| formula | space group | system | method | remark | result |
|---|---|---|---|---|---|
| orthorhombic BaHgSe2 | Pmc2_1, No. 26 | native selenium interstitial | r²SCAN+rVV10 with HSE06 band edges | further charges may be stable | no. of unpaired electrons for defect charge +2 0.00; no. of unpaired electrons for defect charge +1 1; no. of unpaired electrons for defect charge 0 0.00; no. of unpaired electrons for defect charge -2 0.00 |
| tetragonal SrCu3Ga | I4mm, No. 107 | - | MACE-MPA-0 (machine-learned potential) | - | lowest ω_opt(Γ) (< 0 if imaginary) 38.45 cm-1 |